When AgPtRu (space group P4/nmm) is calculated with r2SCAN, the interband ε2 (0.5 eV) is 114, the interband ε2 (0.75 eV) is 93, the interband ε2 (1 eV) is 71, the interband ε2 (1.25 eV) is 51, the interband ε2 (1.5 eV) is 47 and the interband ε2 (2 eV) is 33. We ran r2SCAN on AuIrMg<sub>2</sub> (space group P4/mmm) and found that its states at the Fermi level is 0.21 per eV per atom. We ran r2SCAN on β-SbO2 (space group C2/c) and found that its static dielectric constant is 19.5. In experiments on SbO2 (Pna21), the static permittivity is 10.1 (at about 2 MHz). We ran HSE06 + spin-orbit coupling on Cu2Ga2Te3S (space group C2) and found that its undoped conductivity over relaxation time (best conducting, 900 K) is 0.0012 ×10¹⁸ per Ω m s, its undoped conductivity over relaxation time (second, 900 K) is 0.0011 ×10¹⁸ per Ω m s and its undoped conductivity over relaxation time (third, 900 K) is 0.00089 ×10¹⁸ per Ω m s. When Ta<sub>4</sub>Sr<sub>3</sub>O<sub>12</sub> (space group Im-3) is calculated with r2SCAN, the resistivity at 300 K is 14.0 μΩ cm. We ran r2SCAN on PtRuCrMo (space group Pmmm) and found that its calculated band gap is 0.00 eV. When C<sub>14</sub>H<sub>20</sub>CuN<sub>10</sub>O<sub>8</sub> (space group P-1) is calculated with r²SCAN+rVV10, the energy above hull is 385 meV/atom, the cohesive energy is 4.51 eV/atom and the density is 1.79 g/cm³. When Au<sub>3</sub>PdBa<sub>8</sub> (space group R-3m) is calculated with r²SCAN+rVV10, the states at the Fermi level is 0.81 per eV per atom. When HfZrNi2Cu2Al2 (space group P-3m1) (2 + 2 superlattice) is calculated with optB86b-vdW, the density of states within about 0.4 eV of the Fermi level is 0.525 states/eV per atom. When the complex formed by O-site C and Ga-site Li in β-gallium oxide is calculated with HSE06 (remark: C_O–Li_Ga(-2) has rearranged away from the named sites; shallow levels aren't counted), the lowest stable charge is -2 e. We ran r2SCAN on In<sub>3</sub>IrRhZr<sub>3</sub> (space group P-6) and found that its mean Bader charge (Zr) is 1.56 e, its mean Bader charge (Rh) is -1.61 e, its mean Bader charge (Ir) is -1.93 e and its mean Bader charge (In) is -0.38 e. We ran phonons at Γ and the response to a field (r²SCAN+rVV10) on ScBiTe<sub>3</sub> (space group Pnma) (temperature: 600, bands: hse06, carriers: holes, doping: 19) and found that its static permittivity, as AMSET was given it is 28.0 and its polar phonon's effective energy is 14 meV. When WYN<sub>3</sub> (space group Pm) (+1.2% biaxial strain in the (001) plane) is calculated with PBEsol on HSE06 bands + spin-orbit coupling, the electron mobility at 300 K (mean over directions) is 86.98 cm²/(V s), the electron mobility at 300 K (in the strained plane, on average) is 115.2 cm²/(V s), the electron mobility at 300 K (normal to the strained plane) is 30.49 cm²/(V s), the hole mobility at 300 K (mean over directions) is 61.66 cm²/(V s), the hole mobility at 300 K (in the strained plane, on average) is 78.84 cm²/(V s) and the hole mobility at 300 K (normal to the strained plane) is 27.31 cm²/(V s). We ran r2SCAN on SnPb<sub>4</sub>Se<sub>2</sub>Te<sub>3</sub> (space group R3m) (-4.5% biaxial strain in the (0001) plane, other dimensions held) and found that its energy relative to the unstrained cell is 46.01 meV/atom and its mean in-plane stress, positive in tension is -5.564 GPa. We ran r2SCAN on the 237Np Mössbauer effect in neptunium hexaboride (NpB<sub>6</sub>) (space group Pm-3m) and found that its isomer shift against NpAl2 (Np) is 37 mm/s. When C<sub>15</sub>H<sub>16</sub>O<sub>4</sub>S (space group P-1) is calculated with r²SCAN+rVV10, the gap slope with pressure is -68.2 meV/GPa, the calculated gap slope with log volume is 0.74 eV, the calculated least direct gap slope with log volume is 0.65 eV and the hydrostatic bulk modulus is 10.9 GPa. When Cr<sub>2</sub>Ag<sub>3</sub>O<sub>8</sub> (space group Cmce) is calculated with r2SCAN, the field gradient Vzz (Cr) is -0.79 ×10²¹ V/m², the field gradient's asymmetry (Cr) is 0.22, the quadrupole coupling size (Cr) is 2.87 MHz and the highest NQR line (Cr) is 1.45 MHz. When holes in half-Heusler lithium zinc antimonide is calculated with r²SCAN + spin-orbit coupling (remark: The undoped crystal's own electrons and holes change the coefficient by 10 μV/K or more up to 10¹⁸ per cm³ at 900 K, and the second set's often at heavier doping and lower temperature too. Those values hang on the gap, and on giving electrons and holes the same relaxation time. r2SCAN usually makes a gap too narrow. HSE06 gives these bands a gap of 1.17 eV), the highest power factor over relaxation time (300 K) is 4.5 ×10¹⁰ W/(m K² s), the highest power factor over relaxation time (600 K) is 16 ×10¹⁰ W/(m K² s) and the highest power factor over relaxation time (900 K) is 35 ×10¹⁰ W/(m K² s). We ran PET-MAD-S 1.6 (machine-learned potential) on Zn<sub>3</sub>HgMgSe<sub>5</sub> (space group Imm2) and found that its bulk modulus is 55 GPa. When a random alloy of In0.867Y0.133N (space group P63mc) is calculated with r2SCAN, the mean nearest neighbour distances (In–N) is 2.17 Å and the mean nearest neighbour distances (Y–N) is 2.24 Å. We ran HSE06 + spin-orbit coupling on holes in La3GaO6 (space group Cmc21) and found that its Seebeck coefficient at 900 K (doping 1e+18 per cm³) is 812 μV/K, its Seebeck coefficient at 900 K (doping 1e+19 per cm³) is 614 μV/K, its Seebeck coefficient at 900 K (doping 1e+20 per cm³) is 416 μV/K and its Seebeck coefficient at 900 K (doping 1e+21 per cm³) is 221 μV/K. When verbeekite (palladium diselenide) is calculated with r²SCAN + spin-orbit coupling (remark: The undoped crystal's own electrons and holes change the coefficient by 10 μV/K or more up to 10¹⁹ per cm³ at 300 K, up to 10²⁰ at 600 K and up to 10²¹ at 900 K, and the second set's often at heavier doping and lower temperature too. Those values, of which some even have their sign reversed, hang on the gap, and on giving electrons and holes the same relaxation time. r2SCAN usually makes a gap too narrow. HSE06 gives these bands a gap of 0.71 eV), the undoped Seebeck coefficient (best conducting, 300 K) is -259 μV/K, the undoped Seebeck coefficient (best conducting, 600 K) is -153 μV/K, the undoped Seebeck coefficient (best conducting, 900 K) is -118 μV/K, the undoped Seebeck coefficient (second, 300 K) is -23 μV/K, the undoped Seebeck coefficient (second, 600 K) is 15 μV/K and the undoped Seebeck coefficient (second, 900 K) is 20 μV/K. When Be<sub>2</sub>ZnMgSe<sub>4</sub> (space group I-4) is calculated with SG4, the static dielectric constant is 8.7. We ran r²SCAN+U on PuMnCdO<sub>6</sub> (space group P-31c) and found that its energy above hull is 132 meV/atom and its density is 7.45 g/cm³.